Simulation summary

| crystal | symmetry | theory | 450 nm reflectance [%] | 550 nm reflectance [%] | 633 nm reflectance [%] | 650 nm reflectance [%] |
|---|---|---|---|---|---|---|
| TiPd$_9$Sn$_2$ | P4/mmm, no. 123 | r2SCAN | 60 | 68 | 65 | 64 |
| EuMgPd | Pnma, no. 62 | r2SCAN | 50 | 59 | 61 | 61 |
| BaCa$_2$Mg | I4/mmm, no. 139 | r2SCAN | 52 | 45 | 66 | 68 |
| HfRh$_2$IrB | P4/mmm, no. 123 | r2SCAN | 54 | 42 | 42 | 42 |